TaN (P3m1)
functional: r2SCAN
unit cell volume (14 atoms): 149.4 Å³
volume per atom: 10.67 Å³

Ga1 Y1 Zn1 (P63/mmc)
functional: PET-OMAD-S (machine-learned potential)
volume of the conventional unit cell: 116.7 Å³
number of atoms in the cell: 6